Q: What does PBE+D3(BJ) give for magnesium oxide?
A: The cell volume V is 75.77 Å³ and the number of formula units Z is 4.

Task: estimate the DFT-r2SCAN result for TaRh2 (Cmcm).
Answer: cell volume V (12 atoms) 180.6 Å³

Task: estimate the MACE-MPA-0 (machine-learned potential) result for intermetallic RuCoNiAl (I-4m2, No. 119).
Answer: cell volume V 98.57 Å³, number of formula units Z 2 and volume per atom 12.32 Å³

Q: What does DFT-r2SCAN give for the zirconium niobium cobalt germanide ZrNb2Co4Ge4 (Immm, No. 71)?
A: The cell volume V (22 atoms) is 309.7 Å³.

Q: What does DFT-r2SCAN give for the zirconium hafnium chromium nitride Zr4HfCrN6 (C2/m, No. 12)?
A: The cell volume V (Z = 2) is 310.0 Å³ and the volume per atom is 12.92 Å³.

Q: What does PET-OMat-S (machine-learned potential) give for the cobalt tin germanide Co4SnGe (Pmc21, No. 26)?
A: The cell volume V is 152.6 Å³ and the number of formula units Z is 2.

Task: estimate the DFT-r2SCAN result for the sodium manganese indium selenide Na3Mn2InSe6 (C2/m, No. 12).
Answer: cell volume V 536.4 Å³ and number of atoms in the cell 24

Q: What does DFT-PBEsol give for MnPtCo2Ni4B8 (Cm, No. 8)?
A: The cell volume V is 260.2 Å³ and the number of formula units Z is 2.

Q: What does DFT-HSE06 give for the barium lead calcium telluride Ba3PbCa4Te8 (I4/mmm, No. 139)?
A: The cell volume V (Z = 2) is 1195 Å³ and the volume per atom is 37.34 Å³.

Q: What does DFT-r2SCAN give for the gallium germanide Ga5Ge2 (C2/m, No. 12)?
A: The cell volume V is 688.2 Å³, the number of atoms in the cell is 28 and the volume per atom is 24.58 Å³.

Q: What does DFT-r2SCAN give for the nickel zinc boride Ni2ZnB2 (Cmmm, No. 65)?
A: The cell volume V (Z = 2) is 90.80 Å³.

Task: estimate the DFT-r2SCAN result for intermetallic NiCuAl2 (P3m1, No. 156).
Answer: cell volume V (4 atoms) 52.30 Å³